Task: estimate the r2SCAN result for LaAgO2 [P63/mmc].
Answer: electrons per atom (filled shells, Ag 4d) 9.7, band centre from the valence band top (filled shells, Ag 4d) -2.36 eV, electrons per atom (filled shells, La 5d) 1.2, band centre from the valence band top (filled shells, La 5d) -2.13 eV, electrons per atom (filled shells, La 4f) 0.2 and band centre from the valence band top (filled shells, La 4f) -1.07 eV

Task: estimate the r2SCAN result for Rh2GeAs [Pmn21].
Answer: electrons per atom (filled shells, Rh 4d) 8.3, band centre from the Fermi level (filled shells, Rh 4d) -3.06 eV, electrons per atom (filled shells, Ge 4s) 1.4, band centre from the Fermi level (filled shells, Ge 4s) -9.25 eV, electrons per atom (filled shells, Ge 4p) 2.6 and band centre from the Fermi level (filled shells, Ge 4p) -3.96 eV

Q: What does r2SCAN give for NbSbO5 [C2/c]?
A: The electrons per atom (filled shells, O 2p) is 4.9 and the band centre from the valence band top (filled shells, O 2p) is -2.82 eV.

Q: What does r2SCAN give for BiZrNbO6 [P-31c]?
A: The electrons per atom (filled shells, Bi 6s) is 1.8, the band centre from the valence band top (filled shells, Bi 6s) is -8.69 eV, the electrons per atom (filled shells, Bi 6p) is 1.1, the band centre from the valence band top (filled shells, Bi 6p) is -4.66 eV, the electrons per atom (filled shells, Zr 4d) is 1.7 and the band centre from the valence band top (filled shells, Zr 4d) is -4.12 eV.

Q: What does r2SCAN give for La2Zn12Al5 [R-3m]?
A: The electrons per atom (filled shells, Al 3p) is 2.9 and the band centre from the Fermi level (filled shells, Al 3p) is -4.39 eV.

Task: estimate the r2SCAN result for Sc2Mo4Al3C3 [Cmcm].
Answer: electrons per atom (filled shells, C 2p) 3.1 and band centre from the Fermi level (filled shells, C 2p) -4.66 eV

Q: What does r2SCAN+rVV10 give for CsAgIn2I8 [P-3]?
A: The electrons per atom (filled shells, In 5p) is 1.6, the electrons per atom (filled shells, I 5p) is 5.3 and the band centre from the valence band top (filled shells, I 5p) is -1.67 eV.

Q: What does r2SCAN give for Y6Ag5Sn [Immm]?
A: The electrons per atom (filled shells, Y 4d) is 2.1, the band centre from the Fermi level (filled shells, Y 4d) is -2.01 eV, the electrons per atom (filled shells, Ag 4d) is 9.7, the band centre from the Fermi level (filled shells, Ag 4d) is -5.20 eV, the electrons per atom (filled shells, Sn 5s) is 1.4 and the band centre from the Fermi level (filled shells, Sn 5s) is -7.82 eV.

Task: estimate the r2SCAN result for Y5Cu2Sn [I4/mcm].
Answer: electrons per atom (filled shells, Y 4d) 2.1, band centre from the Fermi level (filled shells, Y 4d) -1.47 eV, electrons per atom (filled shells, Cu 3d) 9.7, band centre from the Fermi level (filled shells, Cu 3d) -3.25 eV, electrons per atom (filled shells, Sn 5s) 1.3 and band centre from the Fermi level (filled shells, Sn 5s) -7.54 eV

Q: What does r2SCAN give for Ag2SbBS4 [Pmn21]?
A: The electrons per atom (filled shells, Ag 4d) is 9.8, the band centre from the valence band top (filled shells, Ag 4d) is -3.22 eV, the electrons per atom (filled shells, Sb 5s) is 1.8, the band centre from the valence band top (filled shells, Sb 5s) is -8.64 eV, the electrons per atom (filled shells, Sb 5p) is 2.4 and the electrons per atom (filled shells, B 2p) is 2.3.

Task: estimate the r2SCAN result for Y4Ru2Pt [R-3m].
Answer: electrons per atom (filled shells, Y 4d) 2.0, band centre from the Fermi level (filled shells, Y 4d) -1.84 eV, electrons per atom (filled shells, Ru 4d) 7.6, band centre from the Fermi level (filled shells, Ru 4d) -1.44 eV, electrons per atom (filled shells, Pt 5d) 9.0 and band centre from the Fermi level (filled shells, Pt 5d) -3.51 eV

Task: estimate the r2SCAN+rVV10 result for Ba2Sc2Bi2P [I4/mmm].
Answer: electrons per atom (filled shells, Ba 5p) 6.0, band centre from the Fermi level (filled shells, Ba 5p) -14.65 eV, electrons per atom (filled shells, Sc 3d) 1.8, band centre from the Fermi level (filled shells, Sc 3d) -2.69 eV, electrons per atom (filled shells, Bi 6s) 1.8 and band centre from the Fermi level (filled shells, Bi 6s) -11.09 eV